Computed values

Compound  Space group  Case  Method  Remark  Result  measured
rhombohedral Na4CdU3N8  R-3m, No. 166  Cd vacancy defect (Vac(Cd))  hybrid DFT (HSE06)  further charges may be stable  (4+/3+) defect level above the top of the valence band 0.29 eV; (4+/3+) defect level below the bottom of the conduction band 1.98 eV; (3+/2+) defect level above the top of the valence band 0.62 eV; (3+/2+) defect level below the bottom of the conduction band 1.65 eV; (2+/+) defect level above the top of the valence band 0.63 eV; (2+/+) defect level below the bottom of the conduction band 1.64 eV  -
tetragonal LaAu2GaAl  P4/nmm, No. 129  -  DFT (r2SCAN)  -  bulk modulus B 101 GPa  -
stannite CuZn2GaSe4  I-42m  at 600 K  DFT (r2SCAN)  -  median mean free path (MFP) of heat-conducting phonons 64 nm; median group velocity of heat-carrying phonons 2.3 km/s; median relaxation time of heat-carrying phonons 26 ps  -
Ba2SrLa3Ca6  I4mm  +1.5% biaxial strain in the (110) plane  CHGNet 0.3.0 (machine-learned potential)  -  lowest optical-branch frequency at the BZ center (negative for an imaginary mode) 33.35 1/cm  -
wurtzite-derived Zn3MoN4  -  -  DFT (r2SCAN)  -  average static dielectric constant 13.7; average polar optical phonon (POP) energy 70 meV; average phonon energy 46 meV  -
tetragonal BaNiC2  P4/mmm, No. 123  -  DFT-PBEsol  -  average volume per atom 21 Å³/atom  -
tetragonal Mn4CP  I422, No. 97  -  DFT (r2SCAN)  -  electronic density of states near the Fermi level (within about 0.2 eV) 0.509 states/eV per atom; spin polarisation in the vicinity of the Fermi level 0.66 %; largest on-site spin moment 2.999 Bohr magnetons  -
hexagonal Zn2In3  P6_3/mmc, No. 194  Cd replacing In (Cd(In)) (10-fold site), 1 of 18 replaced  DFT (LDA)  -  electronic density of states near the Fermi level (within about 0.4 eV) 0.371 states/eV per atom  -
P6_3/mmc GaS(0001)/Fm-3m ZrO2(111) interface, coincidence cell 2  -  -  r²SCAN+rVV10  -  work of separation 0.279 J m⁻²; shortest interatomic distance across the interface 3.09 angstrom; interface dipole potential step ΔV 0.0201 eV  -
rock-salt LaN  Fm-3m  -  DFT (r2SCAN)  -  longitudinal elastic wave velocity 5.77 km/s; Debye temperature 405 K  Debye temperature 300 K (B1, calorimetric, computed per mole of metal atoms, not per mole of all atoms, low-temperature specific heat)
P-3m1 Sb2Te(0001) on top of Fm-3m K2SiF6(111)  -  -  r²SCAN+rVV10 with HSE06 band edges  this method failed a lab check: a barrier's change between two metals on one substrate  electron injection barrier 4.52 eV; hole injection barrier 5.68 eV  -
orthorhombic TiV2Ir5  Pbam, No. 55  193Ir Mössbauer spectrum  DFT (r2SCAN)  -  mean isomer shift δ with respect to metallic iridium 0.91 mm/s  -
inverse Heusler Mn2CoGa  F-43m  Cu substituting for Mn (next to 4 Co and 4 Mn), 1 in 16  DFT-PBEsol  doubtful  unit cell dimension a 5.675 angstrom; mean distance between the dopant and its 8 nearest neighbours 2.471 angstrom; volume change per atom 0.603 %  -
IrP2  P21/c  at 300 K  DFT (r2SCAN)  -  phonon frequency at 50% of cumulative κ_lat (grain size 100 nm) 109 1/cm; phonon frequency at 90% of cumulative κ_lat (grain size 100 nm) 190 1/cm  -
Ce2CN2O2  P-3m1  -  DFT (r2SCAN)  -  magnetic moment per atom 0.3 μB/atom  -
trigonal MoNiP8  P-31c, No. 163  (10-10) surface plane, ISPIN = 1  DFT (r2SCAN)  -  surface energy per unit area 1.1 J m⁻²  -